DFT results

Compound & Symmetry & Functional & Remark & Result \\
\hline
cadmium diarsenide & I4₁22 & DFT (r2SCAN) & - & unit cell volume 305.1 Å³; number of atoms in the cell 12 \\
Ru₄Co₂PdNi & Amm2 & hybrid DFT (HSE06) & doubtful & unit cell volume 213.2 Å³; number of atoms in the cell 16 \\
Zr₃TaAl₂C₂ & P3m1 & CHGNet 0.3.0 (machine-learned potential) & - & volume of the unit cell (8 atoms) 132.1 Å³ \\
CuMg₂GaSe₄ & I-42m & r²SCAN+rVV10 & - & cell volume (Z = 2) 379.8 Å³ \\
tin diselenide & Pa-3 & rev-vdW-DF2 & - & conventional cell volume 306.0 Å³; number of atoms in the cell 12 \\
CdPbGe2P4 & I-4 & MS-B86bl & - & unit-cell volume 393.0 Å³; number of atoms in the cell 16 \\
sodium bismuth titanate & P4mm & DFT (PBEsol) & - & conventional cell volume (Z = 1) 122.4 Å³ \\
zircon-type PaGeO₄ & - & DFT (r2SCAN) & - & cell volume V 335.3 Å³; number of formula units Z 4; volume per atom 13.97 Å³ \\